crystal & symmetry & system & functional & result \\
\hline
Zn2NiMgSr & Imm2 & - & DFT (r2SCAN) & CIELAB lightness L* 86; a* (CIELAB colour) -1; CIELAB b* (+ yellow, − blue) 2; C* (CIELAB color) 2 \\
monoclinic ZrO2 & P21/c & Ni on Zr's site, in the growth that favours it most & r2SCAN with HSE06 band edges & E_form (EF at midgap) 1.10 eV \\